Simulation summary

B6C2F12 [R-3] | G0W0 from r2SCAN | minimum vertical band gap from one-shot GW with spin-orbit coupling 11.14 eV | computed minimum direct gap minus fundamental gap from G0W0 with spin-orbit coupling 0.04 eV
BaAgTeF [P4/nmm, tetragonal] | G0W0 from r2SCAN (with r2SCAN's spin-orbit coupling added) | minimum vertical band gap from one-shot GW with spin-orbit coupling 2.61 eV | computed minimum direct gap minus fundamental gap from G0W0 with spin-orbit coupling 0.00 eV
Ge3C6O6N2H14 [P21212, orthorhombic] | G0W0 from r2SCAN (with r2SCAN's spin-orbit coupling added) | minimum vertical band gap from one-shot GW with spin-orbit coupling 6.84 eV | computed minimum direct gap minus fundamental gap from G0W0 with spin-orbit coupling 0.01 eV